{"formula": "AgCu2Pt", "sg": "Cmmm", "xc": "HISS", "unit cell volume (8 atoms) [Å³]": 112.1}